First-principles data

r2SCAN meta-GGA predicts that Al$_{7}$CrO$_{12}$ [#148] has a unit cell volume (hexagonal axes, Z = 6) of 1039 Å³.